Within r2SCAN shifted to the HSE06 gap, orthorhombic La3OS3 in Pnma is found to have a long-wavelength refractive index of 4.20, a high-frequency dielectric constant of 17.6, a refractive index at 589 nm of 1.94, a static electronic birefringence of 0.584, a birefringence Δn at 589 nm of 0.294 and an E_onset (direct absorption, α = 1/μm) of 0.42 eV. monoclinic Nb2O7Sn2 in C2/m was studied in GW (G0W0@r2SCAN), where its computed Eg (direct) equals 3.338 eV.